First-principles data

monoclinic NaS6Tl3U2 (#12); r2SCAN+rVV10; magnetic moment 4.00 μB per formula unit
orthorhombic LaO3Pt (#57); r2SCAN; magnetic moment 0.00 μB per formula unit
rhombohedral Cl6SbTl (#148); r2SCAN+rVV10; magnetic moment 0.00 μB per formula unit
Zr3HgO (Cmcm); r2SCAN+rVV10; magnetic moment 0.00 μB per formula unit